Ba3La6CoCu2 (P-31m)
functional: r2SCAN
density of states within about 0.4 eV of the Fermi level: 1.513 states/eV per atom

B2Al5As4Bi3 (R3m), pressure: 1 GPa
functional: PBEsol
density of states within about 0.4 eV of the Fermi level: 0.157 states/eV per atom

tetragonal SrCuO2, Cr-on-Cu substitution (Cr_Cu), site fraction 1/8
functional: PBEsol
density of states within about 0.4 eV of the Fermi level: 0.262 states/eV per atom
spin polarisation near the Fermi level: 38.32 %
net spin moment of the cell: 2.93 μB

Ni5Cu4Bi2Sb (P3m1), same cell size and shape as Ni5Cu4Sn2Sb
functional: PBEsol
density of states within about 0.4 eV of the Fermi level: 0.496 states/eV per atom

Hf2Zr2C (P4/mmm), (3+3) SL
functional: vdW-DF-cx
density of states within about 0.4 eV of the Fermi level: 1.122 states/eV per atom

Sr2MgRh4As3 (C222), Sn-on-As substitution (Sn_As) (4-fold site), site fraction 1/9
functional: SOGGA
density of states within about 0.4 eV of the Fermi level: 0.494 states/eV per atom

SrMg2In9 (P4/mmm)
functional: PBEsol
density of states within about 0.4 eV of the Fermi level: 0.453 states/eV per atom

NbMnPt14 (P4/mmm), neutral Pt vacancy (site 3 of 5), 32-atom cell
functional: HISS
density of states within about 0.4 eV of the Fermi level: 0.473 states/eV per atom
spin polarisation near the Fermi level: -28.91 %
largest spin moment on one atom: 4.462 μB

PdPt3Ge8 (Pm-3m), same cell size and shape as PdPt3Sn8
functional: PBEsol+SOC
remark: doubtful
density of states within about 0.4 eV of the Fermi level: 0.512 states/eV per atom

Ag2CuSbSe4 (Pmm2)
functional: MS-PBEl
density of states within about 0.4 eV of the Fermi level: 0.538 states/eV per atom

MnZn3N (P4/mmm)
functional: PBEsol
density of states within about 0.4 eV of the Fermi level: 0.412 states/eV per atom
spin polarisation near the Fermi level: -24.24 %
highest zone-centre vibration of the computed cell: 684.4 cm⁻¹
largest spin moment on one atom: 2.632 μB

La2Ni17 (R-3m)
functional: HSE12s
density of states within about 0.4 eV of the Fermi level: 0.278 states/eV per atom
spin polarisation near the Fermi level: -24.60 %
largest spin moment on one atom: 1.048 μB

In5AlP2As4 (P4mm)
functional: PBEsol
density of states within about 0.4 eV of the Fermi level: 0.453 states/eV per atom

Co2AgS4 (Fd-3m)
functional: MS1
density of states within about 0.4 eV of the Fermi level: 0.416 states/eV per atom

ordered Ba0.5Sr0.5ZnSi (P4mm)
functional: r²SCAN+rVV10
density of states within about 0.4 eV of the Fermi level: 0.148 states/eV per atom

CuGePS (R3m)
functional: r2SCAN
density of states within about 0.4 eV of the Fermi level: 0.088 states/eV per atom

LaPt5 (Cmmm)
functional: LDA+U
density of states within about 0.4 eV of the Fermi level: 0.667 states/eV per atom

Ti2Ru4Ni2Al3Si (I4mm)
functional: PBEsol
density of states within about 0.4 eV of the Fermi level: 0.378 states/eV per atom

AlTe (aluminum monotelluride) (Fm-3m)
functional: PBEsol
density of states within about 0.4 eV of the Fermi level: 0.417 states/eV per atom

TaMo3S7Te (P3m1), As substituting for S (site 1 of 7), 1 in 28
functional: r²SCAN+D3(BJ)
density of states within about 0.4 eV of the Fermi level: 0.222 states/eV per atom

Ta9Sn2Pb (C2/m)
functional: HSE06
density of states within about 0.4 eV of the Fermi level: 0.579 states/eV per atom

YSc3Cu4 (P4/mmm), neutral Sc monovacancy (V_Sc) (site 2 of 3), supercell of 32 atoms
functional: r²SCAN+SOC
density of states within about 0.4 eV of the Fermi level: 0.697 states/eV per atom

Au6In5 (C2/m)
functional: PBEsol
density of states within about 0.4 eV of the Fermi level: 0.327 states/eV per atom

La2ScRh4P3 (P-4m2)
functional: PBEsol
density of states within about 0.4 eV of the Fermi level: 0.575 states/eV per atom

hexagonal WC (P-6m2), Zr substituting for W, 1 in 18
functional: r²SCAN+SOC
density of states within about 0.4 eV of the Fermi level: 0.238 states/eV per atom

CeAu4ZnGa (P42/mmc)
functional: PBEsol
density of states within about 0.4 eV of the Fermi level: 1.578 states/eV per atom
spin polarisation near the Fermi level: 38.78 %
largest spin moment on one atom: 0.452 μB
energy relative to the I-4m2 order: 4.492 meV/atom

HfZrTiN3 (P-3m1)
functional: PBEsol
density of states within about 0.4 eV of the Fermi level: 0.337 states/eV per atom
shear modulus (Hill average): 170.9 GPa
Young's modulus (Hill average): 424.8 GPa
elastic constant C11: 485.8 GPa
elastic constant C12: 143.9 GPa
elastic constant C13: 190.5 GPa

Zn3Ir3Co2 (Pmmm), (1+1) SL
functional: vdW-DF-cx
density of states within about 0.4 eV of the Fermi level: 1.237 states/eV per atom
spin polarisation near the Fermi level: -37.83 %
largest spin moment on one atom: 1.330 μB

TaWMo4Al2 (R-3m), Zr-on-Ta substitution (Zr_Ta), site fraction 1/4
functional: HSE06
density of states within about 0.4 eV of the Fermi level: 0.779 states/eV per atom

Ti2IrSi2 (P4/mbm), Au-on-Ir substitution (Au_Ir), site fraction 1/8
functional: PBEsol
density of states within about 0.4 eV of the Fermi level: 0.540 states/eV per atom

Hf3Mn2Ag (P4/mmm)
functional: vdW-DF2
density of states within about 0.4 eV of the Fermi level: 0.837 states/eV per atom

Ta2Si (I4/mcm), Ge substituting for Ta, 1 in 16
functional: HSE06
density of states within about 0.4 eV of the Fermi level: 0.422 states/eV per atom